First-principles data

Crystal; Symmetry; Method; Result
monoclinic CoNi4Cu5; C2/m; DFT-r2SCAN; "nearest neighbours (Co–Ni) 2.43 Å; nearest neighbours (Ni–Cu) 2.46 Å; nearest neighbours (Cu–Cu) 2.47 Å"
Al2Np2O5; P4/mmm; r2SCAN+U; "nearest neighbours (Al–O) 1.88 Å; nearest neighbours (Np–O) 2.62 Å"
tetragonal BaTcO4; I4_1/a; DFT-r2SCAN; "nearest neighbours (Tc–O) 1.77 Å; nearest neighbours (Ba–O) 2.75 Å"
Fe3Ir; Immm; DFT-r2SCAN; "nearest neighbours (Fe–Fe) 2.52 Å; nearest neighbours (Fe–Ir) 2.55 Å"
tetragonal CrGeMoO6; P4_2nm; r2SCAN+U; "nearest neighbours (Ge–O) 1.89 Å; nearest neighbours (Mo–O) 1.94 Å; nearest neighbours (Cr–O) 1.96 Å"
tetragonal NbV5Mo2; I4/mmm; DFT-r2SCAN; "nearest neighbours (Nb–V) 2.66 Å; nearest neighbours (V–Mo) 2.66 Å; nearest neighbours (V–V) 2.66 Å"
monoclinic Ba2As2Se5; P2_1; r2SCAN+rVV10; "nearest neighbours (As–Se) 2.35 Å; nearest neighbours (Ba–Se) 3.26 Å"
monoclinic V3O3(PO4)2; P2_1/c; r2SCAN+U; "nearest neighbours (P–O) 1.51 Å; nearest neighbours (V–O) 1.73 Å"